First-principles data

At the r2SCAN+rVV10 level, C8H7NS (space group P21) shows a mh at 23° to the (100) plane normal of 3.1 m0, a hole effective mass along b of 7.5 m0 and an effective mass of holes at an angle of 10° to [101̄] of 9.5 m0.